When tetragonal ordered In₀.₆Al₀.₄P (space group I4̄m2) is calculated with DFT (PBEsol), the conventional cell volume (20 atoms) is 465.7 Å³. When orthorhombic SnGe₂Se₃ (space group Immm) is calculated with DFT (PBE), the conventional cell volume is 292.7 Å³ and the number of formula units Z is 2.